Calculated properties

ordered In$_{0.125}$Ga$_{0.875}$Sb in F$\bar{4}$3m, #216, lithium at an interstitial site / r2SCAN+rVV10 / binding energy of one added Li atom: 0.09 eV / voltage for one added Li atom: 0.09 V / volume that one added Li atom takes up: 21.2 Å³ / change of the cell's net moment with one Li atom added: 0.00 μB